Within GGA-PBEsol, Pb4SSe3 (R3m, No. 160) (remark: without LO-TO splitting) is found to have an ω_max(Γ) of 233 1/cm. Within r²SCAN+U, Ce2SiO4Se (Pbcm, No. 57) is found to have a μ_0M of 0.18 T. Within r²SCAN, YB2C2 (P4/mbm, No. 127) is found to have a root-mean-square displacement of Y along one axis at 0 K of 0.035 Å, a root-mean-square displacement of B along one axis at 0 K of 0.053 Å and a root-mean-square displacement of C along one axis at 0 K of 0.052 Å. Within r²SCAN+rVV10 with HSE06 band edges, monolayer TiS3/TiSe2 (remark: this method failed a lab check: a barrier's change between two contacts, against spectra) is found to have an n-type Schottky barrier of 0.739 eV and a p-type Schottky barrier of 0.377 eV.